Simulation summary

formula; symmetry; system; method; longest distance from Ga to its first shell of neighbours [Å]; mean transverse strain [%]
ordered In0.6Ga0.4As0.6Sb0.4; Imm2; +3% uniaxial strain along [010]; r2SCAN meta-GGA; 2.675; -0.777